hexagonal NbS (P-6m2) was studied in WC, where its volume of the unit cell (2 atoms) equals 30.44 Å³.
quadruple perovskite Ti4Cu3CaO12 was studied in PET-OMat-S (machine-learned potential), where its unit cell volume (40 atoms) equals 414.4 Å³.